| formula | space group | theory | result |
|---|---|---|---|
| C15H12ClNO2 | C2 | r2SCAN+rVV10 | electron density-of-states effective mass 4.6 m_0; N_C (300 K) 2.5e+20 per cm³; energy of the next conduction band above the lowest one 0.01 eV; effective hole mass 32 m_0; hole DOS mass m_dh 13 m_0; hole effective density of states (Nv) at 300 K 1.2e+21 per cm³ |
| WRu4Al3 | Pmmm | HSE | calculated E_gap 0.0 eV |